First-principles data

Crystal; Symmetry; Method; Result
In5La9S21; R3; r2SCAN meta-GGA; "closest In–S contact distance 2.41 angstrom; closest La–S contact distance 2.86 angstrom"
B14Ca7Rh20; Fmmm; r2SCAN meta-GGA; "closest Rh–B contact distance 2.12 angstrom; closest Ca–B contact distance 2.92 angstrom; shortest Ca–Ca distance 2.94 angstrom"
La6PtS2Se3; C2/m; r2SCAN+rVV10; "closest La–Pt contact distance 2.90 angstrom; closest La–S contact distance 2.93 angstrom; closest La–Se contact distance 3.03 angstrom"
RuRhPt2; Cm; r2SCAN meta-GGA; "closest Ru–Rh contact distance 2.66 angstrom; closest Rh–Pt contact distance 2.68 angstrom; closest Ru–Pt contact distance 2.70 angstrom"
AuCaZn4; Cmcm; r2SCAN meta-GGA; "shortest Zn–Zn distance 2.52 angstrom; closest Au–Zn contact distance 2.61 angstrom; closest Ca–Zn contact distance 3.00 angstrom"
FeHf2P; P21/m; r2SCAN meta-GGA; "closest Fe–P contact distance 2.32 angstrom; closest Hf–Fe contact distance 2.64 angstrom"
Cu2LaO7Ra2Tl; Pmm2; r2SCAN+U; "closest Cu–O contact distance 1.98 angstrom; closest Tl–O contact distance 2.11 angstrom; closest La–O contact distance 2.52 angstrom; closest Ra–O contact distance 2.70 angstrom"
AgFr5O2Po; P4/mmm; r2SCAN+rVV10; "closest Ag–O contact distance 2.01 angstrom; closest Fr–O contact distance 2.98 angstrom; closest Fr–Po contact distance 4.08 angstrom"
cryolite-type F6Na3Ti; -; r2SCAN+U; "closest Ti–F contact distance 1.95 angstrom; closest Na–F contact distance 2.20 angstrom"
magnetoplumbite-type Ga12O19Pb; -; r2SCAN meta-GGA; "closest Ga–O contact distance 1.84 angstrom; closest Pb–O contact distance 2.82 angstrom"
B2SeTi5; I4/mcm; r2SCAN meta-GGA; "shortest B–B distance 1.89 angstrom; closest Ti–B contact distance 2.33 angstrom; closest Ti–Se contact distance 2.61 angstrom"
MoN4Na6; P63mc; r2SCAN meta-GGA; "closest Mo–N contact distance 1.87 angstrom; closest Na–N contact distance 2.45 angstrom"
RbSeF5; Pnma; r2SCAN meta-GGA; "closest Se–F contact distance 1.74 angstrom; closest Rb–F contact distance 2.89 angstrom"
orthorhombic OsB2; Pmmn; r2SCAN meta-GGA; "shortest B–B distance 1.82 angstrom; closest Os–B contact distance 2.17 angstrom"
barium yttrium niobate; I4/m; r2SCAN meta-GGA; "closest Nb–O contact distance 2.00 angstrom; closest Y–O contact distance 2.24 angstrom; closest Ba–O contact distance 2.84 angstrom"
Mg2Mn3VS8; C2/m; r2SCAN meta-GGA; "closest Mn–S contact distance 2.36 angstrom; closest V–S contact distance 2.42 angstrom; closest Mg–S contact distance 2.43 angstrom"
Cu12Ni5Sr2; R-3m; r2SCAN meta-GGA; "shortest Ni–Ni distance 2.35 angstrom; closest Ni–Cu contact distance 2.42 angstrom; closest Sr–Ni contact distance 3.04 angstrom"
PdRu2Zn9; P4/mmm; r2SCAN meta-GGA; "closest Ru–Zn contact distance 2.64 angstrom; shortest Zn–Zn distance 2.64 angstrom; closest Pd–Zn contact distance 2.66 angstrom"
Bi7In12Sn; R-3; r2SCAN+rVV10; "closest In–Bi contact distance 3.09 angstrom; shortest In–In distance 3.12 angstrom; closest Sn–Bi contact distance 3.19 angstrom"
Ir5PSc; P4/mmm; r2SCAN meta-GGA; "closest Ir–P contact distance 2.40 angstrom; shortest Ir–Ir distance 2.75 angstrom; closest Sc–Ir contact distance 2.78 angstrom"
I7In5Mn; Cm; r2SCAN+U+rVV10; "closest Mn–I contact distance 2.72 angstrom; closest In–I contact distance 3.19 angstrom"
Ni3Se4Te2; C2/m; r2SCAN meta-GGA; "closest Ni–Se contact distance 2.42 angstrom; closest Ni–Te contact distance 2.56 angstrom"
Ag3TaBr2Cl6; C2/m; r2SCAN+rVV10; "closest Ta–Cl contact distance 2.35 angstrom; closest Ag–Br contact distance 2.60 angstrom"
CrO24P6Sn2V3; P1; r2SCAN+U; "closest P–O contact distance 1.50 angstrom; closest V–O contact distance 1.82 angstrom; closest Cr–O contact distance 1.92 angstrom; closest Sn–O contact distance 2.25 angstrom"
ZrTi2Ni3PdAs4; Pm; r2SCAN meta-GGA; "closest Ni–As contact distance 2.31 angstrom; closest Pd–As contact distance 2.46 angstrom; closest Zr–As contact distance 2.60 angstrom; closest Ti–As contact distance 2.61 angstrom"
Al5Ca2Zn3; Ibam; r2SCAN meta-GGA; "closest Zn–Al contact distance 2.50 angstrom; closest Ca–Al contact distance 3.17 angstrom"
SrMgCr(PO4)2; P-1; r2SCAN+U; "closest P–O contact distance 1.51 angstrom; closest Cr–O contact distance 1.98 angstrom; closest Mg–O contact distance 2.06 angstrom; closest Sr–O contact distance 2.50 angstrom"
LaPt4Zn; Cmmm; r2SCAN meta-GGA; "closest Pt–Zn contact distance 2.63 angstrom; closest La–Pt contact distance 2.99 angstrom"
Ba2O18Pt7; P-1; r2SCAN meta-GGA; "closest Pt–O contact distance 1.93 angstrom; closest Ba–O contact distance 2.73 angstrom"
cubic perovskite lanthanum manganese oxide; -; r2SCAN+U; "closest Mn–O contact distance 1.95 angstrom; closest La–O contact distance 2.76 angstrom"
Ba2GaTaO6; R-3m; r2SCAN meta-GGA; "closest Ga–O contact distance 1.93 angstrom; closest Ta–O contact distance 1.98 angstrom; closest Ba–O contact distance 2.73 angstrom"
BaO8PuV2; C2/m; r2SCAN+U; "closest V–O contact distance 1.65 angstrom; closest Pu–O contact distance 2.20 angstrom; closest Ba–O contact distance 2.74 angstrom"